Computed values

Er5Si3 (P63/mcm) by r²SCAN -> elastic stiffness constant C$_{11}$ 183 GPa, elastic stiffness constant C$_{12}$ 44.0 GPa, elastic stiffness constant C$_{13}$ 36.5 GPa, elastic stiffness constant C$_{33}$ 134 GPa, elastic stiffness constant C$_{44}$ 56.1 GPa